Simulation summary

Crystal	Space group	observed	Theory	Lowest optical phonon at the zone centre (negative if imaginary) [cm⁻¹]	Mean linear thermal expansion coefficient at 300 K [10⁻⁶/K]	Thermal expansion coefficient across the c axis at 300 K [10⁻⁶/K]	Thermal expansion coefficient along the c axis at 300 K [10⁻⁶/K]	Mean Grüneisen parameter at 300 K	Heat capacity at constant pressure at 300 K [J/(mol K)]
hexagonal Ag2O	P-3m1	Ag2O (Pn-3m): heat capacity 15.7 cal/(mol K) (298 K)	PET-OMAD-S (machine-learned potential)	126.2	11.99	-8.752	53.49	1.483	71.10
hexagonal close-packed Os	-	linear thermal expansion coefficient 4.6 10⁻⁶/K (hexagonal, 298 K), linear thermal expansion coefficient 4.9 10⁻⁶/K (hcp, in the basal plane), linear thermal expansion coefficient 5.8 10⁻⁶/K (hcp, along c, 323 K), Grüneisen parameter 2 (close-packed), heat capacity 24.7 J/(mol K) (hcp, 273 K)	PET-OMAD-S (machine-learned potential)	168.2	3.755	2.689	5.886	1.534	23.66